{"formula": "inverse Heusler Mn2FeAl", "sg": "F-43m", "case": "on the lattice of Mn2FeGa", "xc": "DFT-r2SCAN", "magnetic moment per atom [Bohr magnetons per atom]": 1.86}
{"formula": "Ta7Se12", "sg": "C2/m", "xc": "r²SCAN+rVV10", "magnetic moment per atom [Bohr magnetons per atom]": 0.03}